Computed values

1. PuRh3 in Pm-3m: r²SCAN+SOC cell volume 62.99 Å³, number of atoms in the cell 4
2. PtPbO4 in P2/m: MACE-MPA-0 (machine-learned potential) cell volume 79.10 Å³, number of formula units Z 1
3. AuGeAs in P213: r²SCAN+rVV10 cell volume 232.6 Å³, number of formula units Z 4, volume per atom 19.38 Å³
4. NbTaCN in P-3m1: rSCAN cell volume (8 atoms) 90.21 Å³
5. CdHgTe2 in R3m: r²SCAN+rVV10 cell volume (hexagonal axes) 416.0 Å³, number of formula units Z 3
6. AuPbAg2Br8 in P2/m: r²SCAN+rVV10 cell volume (Z = 1) 364.6 Å³
7. Sn2Ir2Zn in P-3m1: r²SCAN+rVV10 cell volume (Z = 1) 89.40 Å³, volume per atom 17.88 Å³
8. Pd3MnGe in P4/nmm: DFT (PBE) cell volume (Z = 2) 160.2 Å³
9. AgPt2S3 in P-3m1: r2SCAN meta-GGA cell volume 225.2 Å³, number of formula units Z 2
10. Ag(C6H6)(ClO4) in Cmcm: r²SCAN+rVV10 cell volume 706.3 Å³, number of atoms in the cell 72, volume per atom 9.810 Å³
11. BiLiK2 in Cmcm: WC cell volume (Z = 4) 586.8 Å³
12. InLiRbI3 in P21/m: r²SCAN+rVV10 cell volume (Z = 2) 518.9 Å³
13. AuSn2Sb2 in C2/c: PET-OMat-S (machine-learned potential) cell volume 525.1 Å³, number of atoms in the cell 20
14. Ti2ZrTaN4 in Pmm2: DFT (PBEsol) cell volume 81.76 Å³, number of atoms in the cell 8
15. In3AlPAsSb2 in Amm2: OFR2 cell volume (16 atoms) 463.5 Å³
16. WOSCl6 in C2: r²SCAN+rVV10 cell volume 444.8 Å³, number of atoms in the cell 18
17. Ru4Mn2SbAs in P4/mmm: MACE-MPA-0 (machine-learned potential) cell volume (8 atoms) 115.7 Å³
18. Cd3BeSe2Te2 in Pmm2: TM cell volume (8 atoms) 224.1 Å³, volume per atom 28.01 Å³
19. pyrite-type GeN2: r2SCAN meta-GGA cell volume (Z = 4) 102.7 Å³
20. HgMg3STe3 in Amm2: r2SCAN meta-GGA cell volume 502.3 Å³, number of formula units Z 2
21. Sn2AgNiLa2 in P3m1: r2SCAN meta-GGA cell volume 152.2 Å³, number of formula units Z 1
22. NiAgCu3 in Cm: DFT (PBEsol) cell volume 123.0 Å³, number of formula units Z 2
23. SrTiO3 in P4mm: rev-vdW-DF2 cell volume (Z = 1) 60.14 Å³, volume per atom 12.03 Å³
24. C20H8N2S4 in P21: r²SCAN+D3(BJ) (remark: doubtful: it relaxed to a cell whose proportions differ from the given one's by over 8%) cell volume (68 atoms) 806.1 Å³
25. Zn2C3 in C2/m: DFT (PBEsol) cell volume 114.4 Å³, number of atoms in the cell 10, volume per atom 11.44 Å³
26. YZnSn2 in P4/nmm: r2SCAN meta-GGA cell volume (Z = 2) 185.9 Å³
27. InZn5Ba2 in Cmcm: r2SCAN meta-GGA cell volume 814.4 Å³, number of formula units Z 4
28. Fe in Fm-3m: DFT (PBEsol) (remark: doubtful) cell volume (4 atoms) 39.39 Å³, volume per atom 9.848 Å³
29. AgPd2Ca2 in C2/c: r2SCAN meta-GGA cell volume (Z = 4) 433.2 Å³
30. Na2RbGd3S6 in C2/m: r2SCAN meta-GGA cell volume (24 atoms) 606.8 Å³
31. CoTl2TeO7 in Imma: r²SCAN+U cell volume (Z = 4) 546.0 Å³, volume per atom 12.41 Å³
32. NbHf2Te2 in I4/mmm: r²SCAN+rVV10 cell volume 240.1 Å³, number of formula units Z 2